{"formula": "AgInZrS4", "sg": "Imma", "xc": "HSE06 hybrid DFT", "high-frequency dielectric constant": 7.29, "refractive index": 2.70, "linear birefringence": 0.124, "sub-bandgap reflectance": 0.211, "electronic part of the polarisability (α_el) [Å³ per formula unit]": 25.7}
{"formula": "beta-K2Te2", "sg": "No. 194", "xc": "r2SCAN and r2SCAN+rVV10", "high-frequency dielectric constant": 4.64, "ionic permittivity": 2.13, "refractive index": 2.15, "linear birefringence": 0.529, "sub-bandgap reflectance": 0.134, "electronic part of the polarisability (α_el) [Å³ per formula unit]": 21.3}
{"formula": "La3ReO8", "sg": "No. 63", "xc": "r2SCAN meta-GGA", "remark": "has imaginary modes", "high-frequency dielectric constant": 5.22, "refractive index": 2.28, "linear birefringence": 0.051, "sub-bandgap reflectance": 0.153, "electronic part of the polarisability (α_el) [Å³ per formula unit]": 23.5, "highest polar longitudinal optical phonon frequency [cm^-1]": 840}
{"formula": "SrV4O9", "sg": "No. 85", "xc": "HSE06 hybrid DFT", "high-frequency dielectric constant": 3.52, "refractive index": 1.88, "linear birefringence": 0.006, "sub-bandgap reflectance": 0.093, "electronic part of the polarisability (α_el) [Å³ per formula unit]": 20.2}
{"formula": "LaMgAl11O19", "sg": "No. 186", "xc": "r2SCAN meta-GGA", "high-frequency dielectric constant": 3.24, "ionic permittivity": 9.24, "refractive index": 1.80, "linear birefringence": 0.006, "sub-bandgap reflectance": 0.081, "electronic part of the polarisability (α_el) [Å³ per formula unit]": 30.4, "observed": "LaMgAl11O19 (hexagonal, P63/mmc): refractive index 1.769 (single crystal, in the basal plane)"}
{"formula": "alpha-Cu2As2O7", "xc": "r2SCAN and HSE06", "high-frequency dielectric constant": 3.37, "ionic permittivity": 4.38, "refractive index": 1.84, "linear birefringence": 0.145, "sub-bandgap reflectance": 0.087, "electronic part of the polarisability (α_el) [Å³ per formula unit]": 14.6}
{"formula": "NaLiNi(PO4)F", "sg": "No. 14", "xc": "r2SCAN+U and HSE06", "high-frequency dielectric constant": 2.58, "ionic permittivity": 4.41, "refractive index": 1.61, "linear birefringence": 0.028, "sub-bandgap reflectance": 0.054, "electronic part of the polarisability (α_el) [Å³ per formula unit]": 7.83}
{"formula": "TiPo3O8", "sg": "No. 206", "xc": "HSE06 hybrid DFT", "high-frequency dielectric constant": 5.61, "frequency of the lowest Γ-point optical mode [cm^-1]": 56, "maximum phonon frequency ω_max at Γ (with NAC) [cm^-1]": 795}
{"formula": "gamma-Ca2GeO4", "xc": "r2SCAN meta-GGA", "high-frequency dielectric constant": 3.01, "ionic permittivity": 4.82, "refractive index": 1.73, "linear birefringence": 0.047, "sub-bandgap reflectance": 0.072, "electronic part of the polarisability (α_el) [Å³ per formula unit]": 9.67}
{"formula": "Ca3Ti2O7", "sg": "Cmc21", "xc": "HSE06 hybrid DFT", "high-frequency dielectric constant": 4.43, "refractive index": 2.10, "linear birefringence": 0.026, "sub-bandgap reflectance": 0.126, "electronic part of the polarisability (α_el) [Å³ per formula unit]": 18.2, "observed": "refractive index 2.22 (at 589 nm, greatest principal value, annealed at 1200 C)"}
{"formula": "NaNd3GeS7", "sg": "No. 173", "xc": "HSE06 hybrid DFT", "high-frequency dielectric constant": 6.17, "refractive index": 2.48, "linear birefringence": 0.033, "sub-bandgap reflectance": 0.182, "electronic part of the polarisability (α_el) [Å³ per formula unit]": 40.4}
{"formula": "Zn4P6N12Te", "sg": "No. 217", "xc": "r2SCAN meta-GGA", "high-frequency dielectric constant": 4.44, "ionic permittivity": 3.93, "refractive index": 2.11, "linear birefringence": 0.000, "sub-bandgap reflectance": 0.127, "electronic part of the polarisability (α_el) [Å³ per formula unit]": 36.4}